{"formula": "Sn4O(PO4)2", "sg": "P21/c", "xc": "r2SCAN meta-GGA", "Sn 5s electron count per atom (filled states)": 1.6, "occupied Sn 5s band centre relative to the VBM [eV]": -3.66, "Sn 5p electron count per atom (filled states)": 1.1, "occupied Sn 5p band centre relative to the VBM [eV]": -3.24, "P 3p electron count per atom (filled states)": 1.1, "occupied P 3p band centre relative to the VBM [eV]": -6.21}
{"formula": "monoclinic AlAu2Ca2In3", "sg": "#8", "xc": "r2SCAN meta-GGA", "Al 3p electron count per atom (filled states)": 2.5, "occupied Al 3p band center relative to the Fermi level [eV]": -3.07}
{"formula": "cubic AuGaScZn", "sg": "#216", "xc": "r2SCAN meta-GGA", "Ga 4s electron count per atom (filled states)": 1.4, "occupied Ga 4s band center relative to the Fermi level [eV]": -6.81, "Ga 4p electron count per atom (filled states)": 2.8, "occupied Ga 4p band center relative to the Fermi level [eV]": -3.41}
{"formula": "monoclinic Ag2S6Sb3", "sg": "#12", "xc": "r2SCAN meta-GGA", "Ag 4d electron count per atom (filled states)": 9.8, "occupied Ag 4d band center relative to the Fermi level [eV]": -3.79, "Sb 5s electron count per atom (filled states)": 1.9, "occupied Sb 5s band center relative to the Fermi level [eV]": -8.58, "Sb 5p electron count per atom (filled states)": 2.3, "S 3p electron count per atom (filled states)": 4.6}